* monoclinic Ca$_2$PtCu in P2$_1$/m: DFT-r2SCAN (remark: metallic, and in good metals electrons carry most of the heat) bulk over shear modulus 1.99, longitudinal sound speed 3.83 km/s, transverse sound speed 2.10 km/s, mean sound speed 2.34 km/s, Debye temperature 245 K, minimum lattice thermal conductivity 0.55 W/(m K)
* rhombohedral Rb$_3$UPu$_3$S$_8$ in R$\bar{3}$m: r2SCAN+rVV10 electron density of states mass 7.3 m_e, effective density of conduction states at 300 K 5e+20 per cm³, distance to the next conduction band of its spin 0.00 eV, distance to the conduction bottom of the other spin 1.05 eV, hole mass 3.4 m_e, hole density of states mass 2.9 m_e
* monoclinic ordered AgInTe$_{0.5}$Se$_{1.5}$ in C2, $\mathrm{Mg_{In}}$: DFT-HSE06 transition level above valence band (0/-1) 0.05 eV, transition level below conduction band (0/-1) 0.88 eV
* tetragonal CeAcSbO$_2$ in I4mm: DFT-r2SCAN net magnetic moment 0.0 μB/atom
* monoclinic LaMnO$_3$ in C2/c: r2SCAN+U site moments (Mn) 3.46 μB; vs experimental value: LaMnO3 (orthorhombic, Pnma): ordered moment = 3.7 μB (for Mn, 4.2 K)
* inverse spinel NiIn$_2$S$_4$ in Imma: DFT-r2SCAN highest phonon frequency 376 cm-1, mean phonon frequency 200 cm-1, Debye temperature of the mean phonon frequency 383 K, widest phonon gap 16 cm-1, zero point energy 37.2 meV/atom, isochoric specific heat at 298 K 0.383 J/(g K)
* rhombohedral Li$_3$BaCrN$_3$ in R$\bar{3}$: DFT-HSE06 sizes of the largest moments within atomic spheres (Cr) 0.68 μB
* monoclinic HfO$_2$ in P2$_1$/c, $\mathrm{C_{O}}$-$\mathrm{Nb_{Hf}}$ pair: PBE0 (remark: C_O–Nb_Hf(+7) may not be converged; C_O–Nb_Hf(+5) may not be converged) transition level above valence band (+7/+5) 2.25 eV
* CuVO(SeO3)2 in P21/c: r2SCAN+rVV10 mean phonon frequency (Cu) 192 cm-1, mean phonon frequency (V) 328 cm-1, mean phonon frequency (Se) 259 cm-1, mean phonon frequency (O) 443 cm-1
* amorphous Y2O3, C on O's site, mean over sites: DFT-HSE06 (remark: this method missed its lab check; a learned potential made the glass; only 1 of 6 sites gave a value) vertical level above valence band (charge 0 to -1) 4.81 eV, vertical level below conduction band (charge 0 to -1) 0.60 eV
* tetragonal PbAg$_2$S$_2$ in I4$_1$/amd: DFT-HSE06 theoretical band gap 1.8 eV
* Ti3RhC in Cmcm: DFT-r2SCAN states at the Fermi level per eV per atom of its element (Ti 3d) 1.30, states at the Fermi level per eV per atom of its element (Rh 4d) 0.37, states at the Fermi level per eV per atom of its element (C 2p) 0.11
* orthorhombic NiAuIn in Imma, +1.6% [010] uniaxial strain: MS-B86bl density of states within about 0.2 eV of the Fermi level 0.449 states/eV per atom
* orthorhombic SnHg$_3$STe$_3$ in Pmm2: DFT-PBEsol lowest optical phonon at the zone centre (negative if imaginary) 12.43 cm⁻¹
* cubic YNi$_4$In in F$\bar{4}$3m: DFT-r2SCAN electron phonon coupling lambda 0.21, three lowest branches share of lambda 21 %, superconducting temperature 0.00 K, superconducting temperature anisotropic 0.00 K, Sommerfeld coefficient with phonon enhancement 12 mJ/(K² mol of formula units), states of both spins at Fermi level 0.68 per eV per atom
* tetragonal CaRuIrAs$_2$ in I$\bar{4}$m2: DFT-r2SCAN colour CIELAB (L*) 73, colour CIELAB (a*) 3, colour CIELAB (b*) 1, colour CIELAB (C*) 3